First-principles data

Crystal; Symmetry; System; Method; Remark; Result; observed
chromium arsenide; P63/mmc; -; r2SCAN; -; "volume dependence of the magnetic moment, ∂ln m/∂ln V 0.79; K 102 GPa"; -
MgV3O7 (magnesium vanadium oxide); Pnma; -; r2SCAN+U; -; "elastic stiffness constant C11 111 GPa; elastic stiffness constant C12 53.1 GPa; elastic stiffness constant C13 29.8 GPa; elastic stiffness constant C22 251 GPa; elastic stiffness constant C23 24.7 GPa; elastic stiffness constant C33 176 GPa"; -
Ca-Pd-Tl-Pb compound Ca3Pd3Tl2Pb; Amm2; -; r2SCAN; -; "average Bader volume of Ca 14.1 Å^3; average Bader volume of Pd 26.6 Å^3; average Bader volume of Tl 28.5 Å^3; average Bader volume of Pb 29.3 Å^3"; -
W-Ir-Co compound WIr2Co; I4/mmm; up-up-down-down magnetic structure; WC; -; "density of states within about 0.4 eV of the Fermi energy 0.915 states/eV per atom; largest single-site spin moment (m_max) 0.989 Bohr magnetons; energy relative to the state initialized with parallel spins 14.51 meV per Co atom"; -
Eu-Ag compound EuAg2; Imma; -; r2SCAN; -; local magnetic moment on Eu 6.87 Bohr magnetons; -
Ba3InP3 (barium indium phosphide); Cmce; -; r2SCAN+rVV10; -; "electron effective mass along c 0.45 mₑ; me*[010] 0.79 mₑ; a-axis electron effective mass 0.85 mₑ"; -
Hf-Ni compound HfNi4; I4/m; cell parameters taken from TaNi4; r2SCAN; -; density of states within about 0.2 eV of the Fermi energy 0.996 states/eV per atom; -
Bi2InTe4 (bismuth indium telluride); R-3m; -; r2SCAN+rVV10; -; "dNN(Bi–Te) 3.06 Å; dNN(In–Te) 3.09 Å"; -
P63mc GaN(10-10)/C2/m AlNbO4(001) junction; -; -; r2SCAN+rVV10 with HSE06 band edges; -; "ΔEv (GaN relative to AlNbO4) 2.30 eV; ΔEc (GaN relative to AlNbO4) 0.386 eV"; -
CuMg2InS4 (copper magnesium indium sulfide); I-42m; negative charge carriers (e⁻); HSE06 + SOC; -; "S (900 K, doping 1e+18 cm⁻³) -457 μV K⁻¹; S (900 K, doping 1e+19 cm⁻³) -263 μV K⁻¹; S (900 K, doping 1e+20 cm⁻³) -104 μV K⁻¹"; -
Ba2PtZn3Ga4; P-4m2; -; r2SCAN; -; "Drude plasma energy ħΩ_p 4.62 eV; √⟨v_F²⟩ 6.55 ×10⁵ m/s; ρ0 × λ 16.0 ×10⁻¹⁶ Ω m²; minimum unscreened plasma frequency 3.11 eV; maximum Drude plasma frequency 5.22 eV; figure of merit ρλ along the optimal transport axis 12.6 ×10⁻¹⁶ Ω m²"; -
Cmce Ga(001) on Cmcm CaSO4(001); -; -; r2SCAN+rVV10 with HSE06 band edges; this method failed a lab check: a barrier's change between two metals on one substrate; "n-SBH 3.60 eV; p-SBH 4.62 eV"; -
Mg-Au-Zn-Ga compound MgAu2ZnGa; P3m1; -; r2SCAN; -; "reflectivity for light of wavelength 450 nm 61 %; reflectivity for light of wavelength 550 nm 54 %; reflectivity for light of wavelength 633 nm 56 %; reflectivity for light of wavelength 650 nm 56 %"; -
C8H23AgN2O5; P-1; -; HSE06; -; computed bandgap energy 5.1 eV; -
NaMg7C12 (sodium magnesium carbide); P-1; pair in the far arrangement; HSE06; doubtful: the run may have ended in a false, metastable or unconverged electronic or spin state; computed E_LUMO − E_HOMO 0.000 eV; -
Fm-3m BaS(100)/P-4m2 HgCdTe2(001) [zincblende (100)] junction; -; -; r2SCAN+rVV10 with HSE06 band edges; -; "ΔEv (BaS relative to HgCdTe2) -1.19 eV; ΔEc (BaS relative to HgCdTe2) 1.44 eV"; -
4H-silicon carbide; -; phosphorus on the carbon site, at (0, 0, 0.19), Wyckoff 2a; HSE06; further charges may be stable; donor ionization energy (+/0) 0.05 eV; SiC (4H, P63mc): defect level below the conduction band = 53 meV (for P, 300 K, donor, hexagonal site)
Mo2Se; P-3m1; -; r2SCAN+rVV10; -; density of states within about 0.2 eV of the Fermi energy 0.780 states/eV per atom; -
InGaAl5P7 (indium gallium aluminum phosphide); R3m; -; r2SCAN+rVV10; -; orientationally averaged effective hole mass (harmonic average) 0.402 mₑ; -
Cr-Co-Ga compound CrCoGa4; P4/mmm; double counting: fixed, bands: pbesol, kelvin: 600; PBEsol+DMFT at 600 K with a fixed double counting, paramagnetic; -; "DMFT-calculated electronic gap of the paramagnet 0.0 eV; DMFT local moment m_loc on long timescales 2.97 Bohr magnetons; DMFT instantaneous local magnetic moment 3.37 Bohr magnetons"; -
Ta-Nb-Mo compound Ta3NbMo2; P4/mmm; -; r2SCAN; -; "shear modulus 56.9 GPa; Young's modulus E 157 GPa; Poisson ratio (ν) 0.38; density 13.4 g/cm³; K 217 GPa; elastic anisotropy (universal index) 0.44"; -
SrAs2O6; P-31m; arsenic self-interstitial, Δμ at the growth limit of lowest defect ΔHf; r2SCAN with HSE06 band edges; -; formation energy at the VBM for charge state -1 9.99 eV; -
RuO3; P6322; (10-11) surface; r2SCAN; -; WF 6.9 eV; -
Ti5O2 (titanium oxide); C2/c; -; r2SCAN; -; "oxygen electric field gradient (Vzz) -0.58 ×10²¹ V/m²; O-site field-gradient asymmetry parameter 0.78; O NQCC (absolute value) 0.358 MHz; highest NQR transition frequency for O 0.098 MHz"; -
SrCmIO6; P-31c; -; HSE06; -; "computed smallest direct gap 3.75 eV; computed Eg (with SOC) 3.24 eV"; -
Hf-Mn-Pt compound HfMn4Pt15; P4/mmm; -; r2SCAN; -; "abs(m_spin) on Mn (SOC) 4.08 Bohr magnetons; total spin magnetization with SOC 18.27 μB per formula unit"; -
α-BeCl2; Ibam; Be vacancy; r2SCAN+rVV10 with HSE06 band edges; -; "zero-phonon line energy E_ZPL for capture of an electron by the defect with charge -1 3.44 eV; reorganisation energy λ for electron capture by a centre of charge -1 1.23 eV; average phonon energy for electron capture in charge state -1 41 meV; lower bound on the Huang–Rhys factor S for electron capture in charge state -1 29.8; classical nonradiative multiphonon (NMP) barrier for electron capture in charge state -1 0.99 eV; photoluminescence peak energy for radiative recombination of a conduction-band electron with the defect in charge state -1 2.21 eV"; -
Cs2Tl2SnBr6 (cesium thallium tin bromide); C2/m; -; r2SCAN+rVV10; -; energy separation ΔE to the next valence band 0.68 eV; -
lithium thiogallate; I-42d; -; MACE-MPA-0 (machine-learned potential); -; lowest ω_opt(Γ) (< 0 if imaginary) 115.0 cm-1; -
yttrium scandate; P63cm; for T = 600 K; r2SCAN; -; "cubic-to-harmonic force ratio in percent at classical thermal displacements 21; percentage contribution of four-phonon processes to the scattering of heat-carrying phonons 7; percentage of κ_lat carried by phonon coherences 16"; -
olivine-type Tm2ZnS4; -; -; r2SCAN; -; "zinc electric field gradient (Vzz) -1.48 ×10²¹ V/m²; Zn-site field-gradient asymmetry parameter 0.78; Zn NQCC (absolute value) 4.35 MHz; highest NQR transition frequency for Zn 1.19 MHz"; -
Ba3ThSe5S2; Imm2; vacancy on the selenium sublattice, defect at 4d (0, 0.4, 0.62), synthesis conditions under which it forms most readily; r2SCAN+rVV10 with HSE06 band edges; further charges may be stable; formation energy at the VBM for charge state 0 0.64 eV; -